AlCr4Nb (F-43m) was studied in r2SCAN meta-GGA, where its E_hull equals 220 meV/atom, its E_coh equals 3.91 eV/atom, its density of states at the Fermi level equals 0.42 per eV per atom, its unrenormalised electronic heat capacity coefficient equals 5.94 mJ/(mol K²) and its density ρ equals 6.91 g/cm3.
The (11-20) surface plane of PtCo3Rh (R3m) (3.9 Å thick) was studied in PBEsol+DMFT, where its Sommerfeld coefficient γ equals 152.85 mJ/(mol K²).
Within r2SCAN meta-GGA, CuYbSi (P63/mmc) is found to have an E_hull of 0.0 meV/atom, an E_coh of 4.10 eV/atom, a density of states at the Fermi level of 1.56 per eV per atom, an unrenormalised electronic heat capacity coefficient of 11.04 mJ/(mol K²), a density ρ of 7.88 g/cm3 and an energy of formation including the spin-orbit interaction of -0.596 eV/atom.
Within r2SCAN meta-GGA, AgRhS2 (P21/m) is found to have a lattice vibrational entropy at 50 K of 18.8 J/(mol K), a lattice vibrational entropy at 100 K of 42.8 J/(mol K), a lattice vibrational entropy at 200 K of 86.4 J/(mol K), a lattice vibrational entropy at 298 K of 120.0 J/(mol K), a lattice vibrational entropy at 600 K of 185.2 J/(mol K) and a lattice vibrational entropy at 1000 K of 235.2 J/(mol K).
Ti2ZrTa3N6 (P4/mmm) was studied in PBEsol+DMFT, where its Sommerfeld coefficient γ equals 12.70 mJ/(mol K²).
CuScO (P3) was studied in PET-MAD, harmonic, at constant volume, on a structure that the potential relaxed and DFT didn't, where its harmonic heat capacity at 298 K by a learned potential equals 63.3 J/(mol K).
Co4Mg3Si4 (I-43m) was studied in r2SCAN meta-GGA, where its E_hull equals 60 meV/atom, its E_coh equals 4.17 eV/atom, its density of states at the Fermi level equals 0.41 per eV per atom, its unrenormalised electronic heat capacity coefficient equals 10.7 mJ/(mol K²) and its density ρ equals 4.36 g/cm3.
antiperovskite AlDy3C was studied in r2SCAN meta-GGA, where its lattice vibrational entropy at 50 K equals 26.5 J/(mol K), its lattice vibrational entropy at 100 K equals 69.5 J/(mol K), its lattice vibrational entropy at 200 K equals 133.5 J/(mol K), its lattice vibrational entropy at 298 K equals 177.5 J/(mol K), its lattice vibrational entropy at 600 K equals 260.5 J/(mol K) and its lattice vibrational entropy at 1000 K equals 323.0 J/(mol K).
Within r2SCAN meta-GGA, InZn3Zr5 (P63/mcm) is found to have an E_hull of 82 meV/atom, an E_coh of 4.17 eV/atom, a density of states at the Fermi level of 0.76 per eV per atom, an unrenormalised electronic heat capacity coefficient of 16.11 mJ/(mol K²) and a density ρ of 7.11 g/cm3.
Within r2SCAN+U, Np3Rb4O10 (I4/mmm) is found to have an E_hull of 39 meV/atom, a density of states at the Fermi level of 0.09 per eV per atom, an unrenormalised electronic heat capacity coefficient of 3.6 mJ/(mol K²), a density ρ of 6.85 g/cm3 and a DOS at the Fermi level (SOC included) of 0.10 per eV per atom.
Ca7Cu16MnS16 (P-3m1) (element: Mn) was studied in r2SCAN, harmonic, where its band-edge frequency ratio f_upper/f_lower of the first phononic bandgap calculated with r2SCAN (1 if no gap exists) equals 1.08, its r2SCAN-calculated energy of zero-point motion equals 32.1 meV/atom, its S_vib(298 K, r2SCAN) equals 1364 J/(mol K), its r2SCAN Mn-projected mean phonon frequency ⟨ω⟩ equals 86 cm-1, its r²SCAN average force constant of manganese equals 27 N/m and its one-dimensional root-mean-square displacement of manganese at 0 K from r2SCAN equals 0.0624 angstrom.
Pt3NbMg2 (P4/mmm) was studied in r2SCAN meta-GGA, where its E_hull equals 18 meV/atom, its E_coh equals 5.31 eV/atom, its density of states at the Fermi level equals 0.40 per eV per atom, its unrenormalised electronic heat capacity coefficient equals 5.64 mJ/(mol K²), its density ρ equals 12.81 g/cm3 and its energy of formation including the spin-orbit interaction equals -0.800 eV/atom.